{"formula": "TiO (001) on an Ar (110) substrate", "xc": "r²SCAN+rVV10", "remark": "this method failed a lab check: work of separation", "work of separation [J/m^2]": 0.186}
{"formula": "InP (100) on a CaMg₂N₂ (0001) substrate", "xc": "r²SCAN+rVV10", "work of separation [J/m^2]": 1.03, "shortest interatomic distance across the interface [Å]": 2.19, "interfacial dipole [eV]": 1.68}
{"formula": "MgMoN₂ (101̄2) on an orthorhombic BaTiO₃ (100) substrate", "xc": "r²SCAN+rVV10", "work of separation [J/m^2]": 1.70, "shortest interatomic distance across the interface [Å]": 1.92, "interfacial dipole [eV]": 0.27}
{"formula": "HfS₂ (0001) on a SiC (111)B (F4̄3m) substrate", "xc": "r²SCAN+rVV10", "work of separation [J/m^2]": 0.77, "shortest interatomic distance across the interface [Å]": 2.21, "interfacial dipole [eV]": 0.21}
{"formula": "Ca₄P₂O (001) on a Sr₂Si (100) substrate", "xc": "r²SCAN+rVV10", "work of separation [J/m^2]": 1.00, "shortest interatomic distance across the interface [Å]": 2.89, "interfacial dipole [eV]": 0.42}
{"formula": "MgB₂ (0001) on a CoSn₂ (110) substrate", "xc": "r²SCAN+rVV10", "work of separation [J/m^2]": 2.38, "shortest interatomic distance across the interface [Å]": 2.17, "contact potential difference Φ(MgB₂) − Φ(CoSn₂) [eV]": 1.49}
{"formula": "Cu (001) deposited on Sc₂Si₂O₇ (110)", "xc": "r²SCAN+rVV10", "remark": "this method failed a lab check: a work of adhesion's change between two substrates", "work of separation [J/m^2]": 0.79, "metal–substrate work of adhesion W_a (not exceeding 2σ_metal) [J/m^2]": 0.79, "contact angle [°]": 127}
{"formula": "NiS (022̄1) on a TiSi₂ (111) (Fddd) substrate", "xc": "r²SCAN+rVV10", "work of separation [J/m^2]": 2.14, "shortest interatomic distance across the interface [Å]": 2.16, "contact potential difference Φ(NiS) − Φ(TiSi₂) [eV]": 0.86}
{"formula": "RuAl (110) deposited on corundum-structured Al₂O₃ (011̄2)", "xc": "r²SCAN+rVV10", "remark": "this method failed a lab check: a work of adhesion's change between two substrates", "work of separation [J/m^2]": 1.35, "metal–substrate work of adhesion W_a (not exceeding 2σ_metal) [J/m^2]": 1.35, "contact angle [°]": 120}
{"formula": "ZnO (112̄0) on an AgGaTe₂ (101) substrate", "xc": "r²SCAN+rVV10", "work of separation [J/m^2]": 0.72, "shortest interatomic distance across the interface [Å]": 1.87, "interfacial dipole [eV]": -0.31}
{"formula": "InBi (001) on a CaSe (100) substrate", "xc": "r²SCAN+rVV10", "remark": "this method failed a lab check: work of separation", "work of separation [J/m^2]": 0.29}
{"formula": "Pm-3m TiRu(110) on P63/mmc Pt2Si3(0001), fit 2", "xc": "r²SCAN+rVV10", "work of separation [J/m^2]": 4.01, "shortest interatomic distance across the interface [Å]": 2.33, "contact potential difference Φ(TiRu) − Φ(Pt₂Si₃) [eV]": 0.240}
{"formula": "NbSe₂ (0001) on a Mo (110) substrate, lattice match 3", "xc": "r²SCAN+rVV10", "work of separation [J/m^2]": 2.27, "shortest interatomic distance across the interface [Å]": 2.50, "contact potential difference Φ(NbSe₂) − Φ(Mo) [eV]": 1.18}
{"formula": "FeNi (100) on a Mo₅Si₃ (110) substrate", "xc": "r²SCAN+rVV10", "work of separation [J/m^2]": 5.03, "shortest interatomic distance across the interface [Å]": 2.23, "contact potential difference Φ(FeNi) − Φ(Mo₅Si₃) [eV]": -0.07}
{"formula": "Pnnm FeAs2(101) on Fdd2 Ba3P4(110)", "xc": "r²SCAN+rVV10", "work of separation [J/m^2]": 1.13, "shortest interatomic distance across the interface [Å]": 2.27}
{"formula": "TiAlN₂ (001) [rock salt (100)] on a Cu₂CdSnS₄ (001) substrate", "xc": "r²SCAN+rVV10", "remark": "this method failed a lab check: work of separation", "work of separation [J/m^2]": 1.84}
{"formula": "AlGaAs₂ (100) [zincblende (110)] on a ZrGeTe₄ (010) substrate", "xc": "r²SCAN+rVV10", "work of separation [J/m^2]": 0.371, "shortest interatomic distance across the interface [Å]": 2.66, "interfacial dipole [eV]": 0.324}
{"formula": "RuO₂ (110) on a Li₃Sb (110) substrate", "xc": "r²SCAN+rVV10", "remark": "this method failed a lab check: work of separation", "work of separation [J/m^2]": 2.49}
{"formula": "Ti₅Si₃ (101̄0) on a V₃Sn (100) substrate", "xc": "r²SCAN+rVV10", "work of separation [J/m^2]": 4.20, "shortest interatomic distance across the interface [Å]": 2.40, "contact potential difference Φ(Ti₅Si₃) − Φ(V₃Sn) [eV]": 0.22}
{"formula": "BaS (100) on a BaSe (100) substrate", "xc": "r²SCAN+rVV10", "work of separation [J/m^2]": 0.919, "shortest interatomic distance across the interface [Å]": 3.20, "interfacial dipole [eV]": -0.331}
{"formula": "Cd (0001) on a Fe (111) substrate", "xc": "r²SCAN+rVV10", "work of separation [J/m^2]": 2.39, "shortest interatomic distance across the interface [Å]": 2.67, "contact potential difference Φ(Cd) − Φ(Fe) [eV]": 0.17}
{"formula": "HfMo₂ (110) on an α-W (110) substrate", "xc": "r²SCAN+rVV10", "work of separation [J/m^2]": 5.42, "shortest interatomic distance across the interface [Å]": 2.67, "contact potential difference Φ(HfMo₂) − Φ(W) [eV]": -1.12}
{"formula": "Sn (100) deposited on HfN (110)", "xc": "r²SCAN+rVV10", "work of separation [J/m^2]": 2.23, "metal–substrate work of adhesion W_a (not exceeding 2σ_metal) [J/m^2]": 1.19, "contact angle [°]": 0, "interfacial distance [Å]": 2.45}
{"formula": "Al3Sc(111) on SrF2(110) (fluorite structure)", "xc": "r²SCAN+rVV10", "remark": "this method failed a lab check: a work of adhesion's change between two substrates", "work of separation [J/m^2]": 0.54, "metal–substrate work of adhesion W_a (not exceeding 2σ_metal) [J/m^2]": 0.54, "contact angle [°]": 130}
{"formula": "MoP (101̄1) on an As₂Se₃ (010) substrate", "xc": "r²SCAN+rVV10", "remark": "this method failed a lab check: work of separation", "work of separation [J/m^2]": 1.20}
{"formula": "fcc Co (100) on an InF₃ (101̄4) substrate, lattice match 2", "xc": "r²SCAN+rVV10", "remark": "this method failed a lab check: work of separation", "work of separation [J/m^2]": 1.50}
{"formula": "Pd (111) on a Ta₂Si (112) substrate", "xc": "r²SCAN+rVV10", "work of separation [J/m^2]": 4.74, "shortest interatomic distance across the interface [Å]": 2.25, "contact potential difference Φ(Pd) − Φ(Ta₂Si) [eV]": 1.18}
{"formula": "I4/mmm Bi2O2Se(101) on P-3m1 SnSe2(0001)", "xc": "r²SCAN+rVV10", "work of separation [J/m^2]": 0.310, "shortest interatomic distance across the interface [Å]": 3.31, "interfacial dipole [eV]": -0.863}
{"formula": "P-4m2 CdZnTe2(100) [zincblende (110)] on Fd-3m La2Hf2O7(110)", "xc": "r²SCAN+rVV10", "work of separation [J/m^2]": 0.43, "shortest interatomic distance across the interface [Å]": 1.93, "interfacial dipole [eV]": 1.07}
{"formula": "CoSi₂ (111) on a Hf (0001) substrate", "xc": "r²SCAN+rVV10", "work of separation [J/m^2]": 4.10, "shortest interatomic distance across the interface [Å]": 2.54, "contact potential difference Φ(CoSi₂) − Φ(Hf) [eV]": 0.58}
{"formula": "IrO₂ (100) on a CeO₂ (110) substrate", "xc": "r²SCAN+rVV10", "remark": "this method failed a lab check: work of separation", "work of separation [J/m^2]": 1.51}
{"formula": "HfSe₂ bilayer", "xc": "r²SCAN+rVV10", "remark": "this method failed a lab check: work of separation", "work of separation [J/m^2]": 0.284}